DFT results

r2SCAN predicts that Pd₄La₂SrGe₄ [Immm, #71] has a La 5d electron count per atom (filled states) of 2.0, a centre of gravity of the occupied La 5d states with respect to the Fermi energy of -2.39 eV, a La 4f electron count per atom (filled states) of 0.2, a centre of gravity of the occupied La 4f states with respect to the Fermi energy of -1.85 eV, a Pd 4d electron count per atom (filled states) of 9.3 and a centre of gravity of the occupied Pd 4d states with respect to the Fermi energy of -3.38 eV.
r2SCAN gives InAgLa₂S₅ [Cmc2₁, #36] an Ag 4d electron count per atom (filled states) of 9.9, a band center ε_4d − E_VBM of occupied Ag states of -3.17 eV, a La 5d electron count per atom (filled states) of 1.7, a La 4f electron count per atom (filled states) of 0.2, a band center ε_4f − E_VBM of occupied La states of -1.61 eV and an In 5s electron count per atom (filled states) of 0.9.
r2SCAN gives Ba2PdIrO6 [C2/m] an O 2p electron count per atom (filled states) of 4.9 and a band center ε_2p − E_VBM of occupied O states of -3.71 eV.
r2SCAN gives In₂Au₂Ag₇ [C2/m, #12] an Ag 4d electron count per atom (filled states) of 9.8, a centre of gravity of the occupied Ag 4d states with respect to the Fermi energy of -4.86 eV, an Au 5d electron count per atom (filled states) of 9.8, a centre of gravity of the occupied Au 5d states with respect to the Fermi energy of -4.48 eV, an In 5s electron count per atom (filled states) of 1.4 and a centre of gravity of the occupied In 5s states with respect to the Fermi energy of -5.78 eV.
r2SCAN predicts that PdAgSbO₄ [Imma, #74] has a Sb 5p electron count per atom (filled states) of 1.1, a band center ε_5p − E_VBM of occupied Sb states of -6.48 eV, an O 2p electron count per atom (filled states) of 5.0 and a band center ε_2p − E_VBM of occupied O states of -4.64 eV.
r2SCAN gives AlHfY₂N [P4/mmm, #123] an Y 4d electron count per atom (filled states) of 2.0, a centre of gravity of the occupied Y 4d states with respect to the Fermi energy of -2.30 eV, a Hf 5d electron count per atom (filled states) of 2.6, a centre of gravity of the occupied Hf 5d states with respect to the Fermi energy of -2.23 eV, an Al 3p electron count per atom (filled states) of 2.4 and a centre of gravity of the occupied Al 3p states with respect to the Fermi energy of -1.96 eV.
r2SCAN gives RbSe₂IO₈ [C2/m, #12] a Rb 4p electron count per atom (filled states) of 6.0, a band center ε_4p − E_VBM of occupied Rb states of -8.11 eV, a Se 4p electron count per atom (filled states) of 1.4, a band center ε_4p − E_VBM of occupied Se states of -5.59 eV, an I 5p electron count per atom (filled states) of 3.3 and a band center ε_5p − E_VBM of occupied I states of -3.04 eV.
r2SCAN gives Li₂CrO₄·2H₂O [P2₁2₁2₁, #19] a Cr 3d electron count per atom (filled states) of 3.9, a band center ε_3d − E_VBM of occupied Cr states of -3.28 eV, an O 2p electron count per atom (filled states) of 4.9, a band center ε_2p − E_VBM of occupied O states of -2.08 eV, a H 1s electron count per atom (filled states) of 0.4 and a band center ε_1s − E_VBM of occupied H states of -6.24 eV.